{"compound": "Zn8Pt4Ca", "space_group": "I4/mmm", "method": "DFT (r2SCAN)", "nearest neighbours (Pt–Zn) [Å]": 2.58, "nearest neighbours (Ca–Zn) [Å]": 2.99}